According to r2SCAN, TlAgRuF6 (#5) has a magnetic moment per atom of 0.00 μB per atom.
According to r²SCAN+rVV10, ZnGaPS (#160) has a magnetic moment per atom of 0.00 μB per atom.
According to r²SCAN+U, GeVF4 (Pmn21) has a magnetic moment per atom of 0.50 μB per atom.
At the r2SCAN level, Lu2FeRuC2 (Pmmm) shows a magnetic moment per atom of 0.00 μB per atom.
At the r²SCAN+U level, V2O3F (#5) shows a magnetic moment per atom of 0.50 μB per atom.
At the r²SCAN+rVV10 level, Sc2NiSi (#11) shows a magnetic moment per atom of 0.00 μB per atom.
At the HISS level, Co2NiCu2 (#107) (remark: doubtful: the cells may be in different spin or electronic states, so their differences needn't come from the stated change) shows a magnetic moment per atom of 0.91 μB per atom.
At the r2SCAN level, Sr3Sn2 (#127) shows a magnetic moment per atom of 0.12 μB per atom.
At the r2SCAN level, Ag8Al7TcF32 (#2) shows a magnetic moment per atom of 0.08 μB per atom.
According to r2SCAN, LiBe15C8 (#216) has a magnetic moment per atom of 0.00 μB per atom.
According to LDA, CaCoS2O8 (C2/m) has a magnetic moment per atom of 0.25 μB per atom.
According to r2SCAN, Co2Si3 (#54) has a magnetic moment per atom of 0.00 μB per atom.
At the r2SCAN level, Gd2Hf2O5S2 (#139) shows a magnetic moment per atom of 0.00 μB per atom.
At the r2SCAN level, Sc2Co6B (#139) shows a magnetic moment per atom of 0.00 μB per atom.
At the r2SCAN level, CoGaSn (#12) shows a magnetic moment per atom of 0.00 μB per atom.
According to r²SCAN+U, KCr3O8 (#12) has a magnetic moment per atom of 0.00 μB per atom.